Computed values

Compound, Space group, Theory, Result
Cs2Cd2SbBi, "P4mm, No. 99", revTPSS, unit cell volume 226.0 Å³; number of atoms in the cell 6
Ti4CoO8, C2/m, GGA-PBEsol, unit cell volume (Z = 2) 277.9 Å³
Au3AsO6, "Cmmm, No. 65", r²SCAN, unit cell volume (Z = 2) 258.8 Å³; volume per atom 12.94 Å³
AuAgSr4O4F2, "C2/m, No. 12", GGA-PBEsol, unit cell volume (24 atoms) 452.4 Å³; volume per atom 18.85 Å³
SnTeS4, "C2/m, No. 12", LDA, unit cell volume (12 atoms) 267.9 Å³
ordered Al0.75Ga0.25Sb, "P-43m, No. 215", PET-MAD-S 1.6 (machine-learned potential), unit cell volume 235.3 Å³; number of atoms in the cell 8
Pd2Se3, "R-3m, No. 166", r²SCAN+rVV10, unit cell volume (hexagonal axes) 586.2 Å³; number of formula units Z 6
BaAgAsS4, I-4, r²SCAN, unit cell volume 421.6 Å³; number of formula units Z 2
Th2Ge3, Immm, r²SCAN, unit cell volume (10 atoms) 243.1 Å³
CuAu-ordered InGaSb2, P-4m2, GGA-PBEsol, unit cell volume 126.2 Å³; number of formula units Z 1
Ca3Sb4O12F2, "R-3m, No. 166", r²SCAN, "unit cell volume (hexagonal axes, Z = 3) 825.3 Å³"
WGe2, "P6222, No. 180", revTPSS, unit cell volume (Z = 3) 133.7 Å³; volume per atom 14.86 Å³
ZnCuTi, "P4/nmm, No. 129", r²SCAN, unit cell volume 84.48 Å³; number of atoms in the cell 6; volume per atom 14.08 Å³
AcLa4N5, "Immm, No. 71", r²SCAN, unit cell volume (20 atoms) 383.2 Å³
NaCsGeF6, "P312, No. 149", r²SCAN, unit cell volume (9 atoms) 168.9 Å³
Al2AgS4, "P-42m, No. 111", HISS, unit cell volume (Z = 1) 153.6 Å³
CuIr2W, "I4/mmm, No. 139", BEEF-vdW, unit cell volume (Z = 2) 115.1 Å³
Ru2Tm3Ge3, "Cmcm, No. 63", r²SCAN, unit cell volume 616.3 Å³; number of formula units Z 4
Pb3HgSe4, R3m, PET-OMAD-S (machine-learned potential), unit cell volume (hexagonal axes) 843.0 Å³; number of atoms in the cell 24
Zn4BaO5, "Pmn21, No. 31", r²SCAN, unit cell volume 1021 Å³; number of atoms in the cell 80; volume per atom 12.76 Å³
Al2GaInP4, "I-4, No. 82", LDA, unit cell volume 338.8 Å³; number of formula units Z 2
B1 ZnO, -, LDA, unit cell volume 73.98 Å³; number of atoms in the cell 8
AlN, "F-43m, No. 216", GGA-PBEsol, unit cell volume (Z = 4) 83.99 Å³
Pt2YSc, "Amm2, No. 38", GGA-PBEsol, unit cell volume 158.9 Å³; number of atoms in the cell 8; volume per atom 19.87 Å³
Al7Ti2C, "R-3m, No. 166", r²SCAN, "unit cell volume (hexagonal axes, Z = 3) 462.9 Å³; volume per atom 15.43 Å³"
Ga3Ni2Co2Hf, "P-4m2, No. 115", r²SCAN, unit cell volume 101.1 Å³; number of atoms in the cell 8
RhPaP, "P63/mmc, No. 194", r²SCAN, unit cell volume (Z = 2) 109.7 Å³
Sc3MgC, P63/mmc, r²SCAN, unit cell volume 207.9 Å³; number of formula units Z 2
alpha-quartz-type GaAsO4, P3121, r²SCAN+D3, unit cell volume 241.9 Å³; number of formula units Z 3
InSbSe2Te, "P3m1, No. 156", r²SCAN+rVV10, unit cell volume (5 atoms) 141.2 Å³
In4P3As, "Pmm2, No. 25", PET-MAD-S 1.6 (machine-learned potential), unit cell volume 211.0 Å³; number of formula units Z 1; volume per atom 26.38 Å³
Rh2Zn2InScO8, "C2/m, No. 12", AM05, unit cell volume 324.7 Å³; number of atoms in the cell 28